Simulation summary

corundum-type vanadium sesquioxide / vdW-DF-cx / elastic modulus C33 421 GPa / elastic modulus C44 162 GPa / elastic modulus C66 100 GPa [experiment: C33 336 GPa (high-temperature metallic phase, 273 K), C44 80 GPa (high-temperature metallic phase, 273 K)]
CdSnAsSb [R3m], +1.5% uniaxial strain along [0001] / HSE12 / volume per atom 31.8 Å^3/atom
O1-nickel dioxide, point defect Liᵢ, in equilibrium with the phases into which the crystal would decompose / r2SCAN+rVV10 with HSE06 band edges / defect formation enthalpy with the Fermi energy at midgap -0.20 eV
K₃PaNp₂O₉ [C2] / r2SCAN+U / Np-projected spin moment magnitude from a calculation with spin-orbit coupling 1.64 Bohr magnetons
Y5AuTe4 [I4/m] / r2SCAN+rVV10 / 5p-projected electron count per Te site in the occupied bands 4.6 / band center ε_5p − EF of occupied Te states -4.18 eV
Tl3VS4 [I-43m] / r2SCAN-L / lattice parameter along the a axis 7.620 angstrom [experiment: a = 7.497 Å (cubic)]
AlAsO₄ (aluminum arsenate) [P3₁21], point defect Hᵢ, in the growth that favours it most / r2SCAN with HSE06 band edges / defect formation enthalpy with the Fermi energy at midgap 0.99 eV
NpAm2N4 [Pbam] / DFT-r2SCAN / E_form -1.32 eV atom⁻¹